Formula, Symmetry, Functional, Result
Y6Al3O, "Cmc2_1, #36", DFT-r2SCAN, elastic constant (C11) 108 GPa; elastic constant (C12) 32.6 GPa; elastic constant (C13) 45.5 GPa; elastic constant (C22) 118 GPa; elastic constant (C23) 35.0 GPa; elastic constant (C33) 79.4 GPa
Ca(BF4)2, "C2/m, #12", DFT-r2SCAN, elastic constant (C11) 45.1 GPa; elastic constant (C12) 14.4 GPa; elastic constant (C13) 3.3 GPa; elastic constant (C22) 67.1 GPa; elastic constant (C23) 9.0 GPa; elastic constant (C33) 6.1 GPa
TaPt2, "Cmcm, #63", DFT-r2SCAN, elastic constant (C11) 474 GPa; elastic constant (C12) 191 GPa; elastic constant (C13) 165 GPa; elastic constant (C22) 455 GPa; elastic constant (C23) 165 GPa; elastic constant (C33) 418 GPa
C5H8S2, P21/c, r2SCAN+rVV10, elastic constant (C44) 6.0 GPa; elastic constant (C55) 9.0 GPa; elastic constant (C66) 8.6 GPa; elastic constant (C15) 0.9 GPa; elastic constant (C25) 1.2 GPa; elastic constant (C35) 3.7 GPa
Na3VO4·3H2O, "R3, #146", DFT-r2SCAN, elastic constant (C15) 8.0 GPa
Ca2Ir2Si, C2/c, DFT-r2SCAN, elastic constant (C44) 36.0 GPa; elastic constant (C55) 50.8 GPa; elastic constant (C66) 60.2 GPa; elastic constant (C15) -22.5 GPa; elastic constant (C25) -2.9 GPa; elastic constant (C35) -13.2 GPa
NiRhTe4, "P2/m, #10", r2SCAN+rVV10, elastic constant (C46) 7.6 GPa
Ba2CaAs2, "P2_1/c, #14", r2SCAN+rVV10, elastic constant (C11) 50.5 GPa; elastic constant (C12) 28.6 GPa; elastic constant (C13) 19.8 GPa; elastic constant (C22) 43.5 GPa; elastic constant (C23) 24.9 GPa; elastic constant (C33) 60.5 GPa